DFT results

orthorhombic Co5NiSn6 intermetallic in Cmmm
functional: r²SCAN
volume of the unit cell: 369.6 Å³
number of atoms in the cell: 24

cubic CuGa intermetallic in P213
functional: r²SCAN
unit cell volume (8 atoms): 108.9 Å³
volume per atom: 13.61 Å³

trigonal CdHgTe2 (cadmium mercury telluride) in P3m1
functional: Stillinger-Weber (force field)
unit cell volume (4 atoms): 135.4 Å³

monoclinic NbTi5O12 (niobium titanium oxide) in C2/m
functional: GFN1-xTB (tight binding)
conventional cell volume (36 atoms): 337.9 Å³

tetragonal VOF3 in P-421m
functional: PBE+D3(BJ)
unit-cell volume (20 atoms): 272.8 Å³

trigonal BaGa2H2 (barium gallium hydride) in P-3m1
functional: GGA-PBEsol
unit-cell volume (5 atoms): 83.18 Å³
volume per atom: 16.64 Å³

KLiBe2P2 in P-3m1
functional: MS0
volume of the conventional unit cell (6 atoms): 102.4 Å³

orthorhombic LaInHgTe3 (lanthanum indium mercury telluride) in Cmcm
functional: GGA-PBEsol
unit cell volume (Z = 4): 771.7 Å³
volume per atom: 32.15 Å³

orthorhombic CaSc3S4 (calcium scandium sulfide) in Cmmm
functional: r²SCAN
cell volume: 299.8 Å³
number of formula units Z: 2
volume per atom: 18.74 Å³

LiGaGeSe4 in I-4
functional: r2SCAN+rVV10
unit cell volume (Z = 2): 336.7 Å³

monoclinic Cs3NaTh2Se6 (cesium sodium thorium selenide) in C2/m
functional: r2SCAN+rVV10
volume of the conventional unit cell: 827.0 Å³
number of atoms in the cell: 24

orthorhombic ScNbB4 (scandium niobium boride) in Immm
functional: r²SCAN
cell volume: 113.5 Å³
number of formula units Z: 2

NaMgPdAgBiSb in R3m
functional: r2SCAN+rVV10
unit cell volume (hexagonal axes, Z = 3): 414.4 Å³

CdGePAs in C2
functional: HSE
unit-cell volume (Z = 4): 381.4 Å³

Cu3VO4 in I-42m
functional: r2SCAN+U
volume of the unit cell (16 atoms): 187.8 Å³

K8Ba8BiNb7S32 in Pm
functional: HSEsol
cell volume V: 1588 Å³
number of atoms in the cell: 56
volume per atom: 28.35 Å³